Simulation summary

Within r2SCAN, trinickel boride (Ni$_3$B) (No. 62) (absolute temperature 600 K) (remark: metallic, and in good metals electrons carry most of the heat; by r2SCAN, their part is 43 W/(m K) at 300 K; the lattice part leaves out scattering by electrons, so may be too high) is found to have a κ$_L$,a of 3.5 W/mK, a lattice contribution to the b-axis thermal conductivity of 4.1 W/mK and a lattice thermal conductivity κ$_l$ in the c direction of 2.8 W/mK.